InZnCa₂ (Fm-3m)
functional: r2SCAN meta-GGA
energy above hull: 30 meV/atom
cohesive energy: 2.42 eV/atom
states at Fermi level: 0.50 per eV per atom
unenhanced Sommerfeld coefficient: 4.72 mJ/(mol K²)
density: 4.07 g/cm³

NbSe (P6₃/mmc)
functional: PBEsol+DMFT
electronic heat capacity coefficient γ: 4.520 mJ/(mol K²)

HfFeSr₂O₆ (C2/m)
functional: r2SCAN+U
energy above hull: 49 meV/atom
states at Fermi level: 0.04 per eV per atom
unenhanced Sommerfeld coefficient: 0.9 mJ/(mol K²)
density: 6.67 g/cm³
formation energy with spin-orbit coupling: -2.940 eV/atom

V3Cu (Cmmm)
functional: r2SCAN meta-GGA
lowest optical phonon at the zone centre (negative if imaginary): 94.74 cm⁻¹
mean linear thermal expansion coefficient at 300 K: 8.903 10⁻⁶/K
mean Grüneisen parameter at 300 K: 1.618
heat capacity at constant pressure at 300 K: 95.08 J/(mol K)
entropy at 298.15 K: 111.96 J/(mol K)

Cu₂RhY₃ (P4/mmm)
functional: r2SCAN meta-GGA
energy above hull: 37 meV/atom
cohesive energy: 4.70 eV/atom
states at Fermi level: 0.67 per eV per atom
unenhanced Sommerfeld coefficient: 9.42 mJ/(mol K²)
density: 6.69 g/cm³

TiK₂F₅ (Pnma)
functional: r2SCAN+U
isochoric heat capacity (50 K): 48.8 J/(mol K)
isochoric heat capacity (100 K): 104.8 J/(mol K)
isochoric heat capacity (200 K): 155.2 J/(mol K)
isochoric heat capacity (298 K): 175.2 J/(mol K)
isochoric heat capacity (600 K): 192.8 J/(mol K)
isochoric heat capacity (1000 K): 196.8 J/(mol K)

PbGaBa₂N (P2₁/m)
functional: r2SCAN+rVV10, harmonic, at constant volume
harmonic heat capacity at 298 K by r2SCAN: 117.0 J/(mol K)

Co₂Zr₈N (C2/m), uniaxial strain ε = -2.4% along [010]
functional: PBEsol+DMFT
electronic heat capacity coefficient γ: 26.63 mJ/(mol K²)

ZnSnAs2 (R3m)
functional: r2SCAN+rVV10
isochoric heat capacity (50 K): 34.4 J/(mol K)
isochoric heat capacity (100 K): 66.0 J/(mol K)
isochoric heat capacity (200 K): 88.4 J/(mol K)
isochoric heat capacity (298 K): 94.4 J/(mol K)
isochoric heat capacity (600 K): 98.4 J/(mol K)
isochoric heat capacity (1000 K): 99.2 J/(mol K)
experiment: ZnSnAs2 (I-42d): heat capacity = 96.4 J/(mol K)

Mn₅O₈ (C2/m)
functional: r2SCAN+U, quasi-harmonic to first order, at constant pressure, with the electrons' part, if any
heat capacity at constant pressure at 300 K by r2SCAN+U: 239 J/(mol K)

Ca6Cu2Au (Immm)
functional: r2SCAN meta-GGA
energy above hull: 73 meV/atom
cohesive energy: 2.84 eV/atom
states at Fermi level: 0.80 per eV per atom
unenhanced Sommerfeld coefficient: 17.10 mJ/(mol K²)
density: 3.64 g/cm³
formation energy with spin-orbit coupling: -0.207 eV/atom

Pd₁₅Mg₂Ca₂ (R-3m)
functional: r2SCAN meta-GGA
energy above hull: 69 meV/atom
cohesive energy: 4.02 eV/atom
states at Fermi level: 0.94 per eV per atom
unenhanced Sommerfeld coefficient: 42.0 mJ/(mol K²)
density: 8.81 g/cm³

W₃NbS₄Se₄ (P-6m2)
functional: PBEsol+DMFT
electronic heat capacity coefficient γ: 8.10 mJ/(mol K²)

Li4ZnGa2 (Cmcm)
functional: r2SCAN, quasi-harmonic to first order, at constant pressure, with the electrons' part, if any
heat capacity at constant pressure at 300 K by r2SCAN: 162.4 J/(mol K)

GaRh₂P (P2₁/c)
functional: r2SCAN meta-GGA
energy above hull: 17 meV/atom
cohesive energy: 5.02 eV/atom
states at Fermi level: 0.34 per eV per atom
unenhanced Sommerfeld coefficient: 3.24 mJ/(mol K²)
density: 8.80 g/cm³

AgAl with Au on 2 of 10 Ag sites and Sb on 2 of 10 Al sites
functional: r2SCAN meta-GGA
remark: it fails the test of stability
volume change on forming from the elements: -2.33 %
heat of formation: 0.0114 eV/atom
energy above competing phases: 0.22 eV/atom

Bi₂PdCs₂ (Cmcm)
functional: r2SCAN+rVV10
isochoric heat capacity (50 K): 89.0 J/(mol K)
isochoric heat capacity (100 K): 112.0 J/(mol K)
isochoric heat capacity (200 K): 121.0 J/(mol K)
isochoric heat capacity (298 K): 123.0 J/(mol K)
isochoric heat capacity (600 K): 124.5 J/(mol K)
isochoric heat capacity (1000 K): 124.5 J/(mol K)

NiBaO₃ (Pm-3m)
functional: PBEsol+DMFT
electronic heat capacity coefficient γ: 5.395 mJ/(mol K²)

Al₂RhV (P4/mmm)
functional: r2SCAN meta-GGA
cohesive energy: 5.01 eV/atom
states at Fermi level: 0.63 per eV per atom
unenhanced Sommerfeld coefficient: 5.92 mJ/(mol K²)
density: 6.15 g/cm³

TiSe (Pnma)
functional: r2SCAN meta-GGA
isochoric heat capacity (50 K): 9.4 J/(mol K)
isochoric heat capacity (100 K): 27.6 J/(mol K)
isochoric heat capacity (200 K): 42.2 J/(mol K)
isochoric heat capacity (298 K): 46.2 J/(mol K)
isochoric heat capacity (600 K): 49.0 J/(mol K)
isochoric heat capacity (1000 K): 49.6 J/(mol K)

Y2Mg2Ge3 (C2/m)
functional: r2SCAN meta-GGA
energy above hull: 63 meV/atom
cohesive energy: 3.98 eV/atom
states at Fermi level: 0.36 per eV per atom
unenhanced Sommerfeld coefficient: 5.95 mJ/(mol K²)
density: 4.59 g/cm³

BiBaBr (P2₁/m)
functional: r2SCAN+rVV10
energy above hull: 0.0 meV/atom
cohesive energy: 3.79 eV/atom
states at Fermi level: 0.011 per eV per atom
unenhanced Sommerfeld coefficient: 0.09 mJ/(mol K²)
density: 6.70 g/cm³
formation energy with spin-orbit coupling: -1.703 eV/atom

AuCu₄Gd (F-43m)
functional: r2SCAN meta-GGA
energy above hull: 0.0 meV/atom
cohesive energy: 4.15 eV/atom
states at Fermi level: 0.49 per eV per atom
unenhanced Sommerfeld coefficient: 6.90 mJ/(mol K²)
density: 11.31 g/cm³

PtIr₂Rh₂ (P-3m1)
functional: r2SCAN meta-GGA
energy above hull: 52 meV/atom
cohesive energy: 6.15 eV/atom
states at Fermi level: 1.50 per eV per atom
unenhanced Sommerfeld coefficient: 17.60 mJ/(mol K²)
density: 18.3 g/cm³
formation energy with spin-orbit coupling: 0.008 eV/atom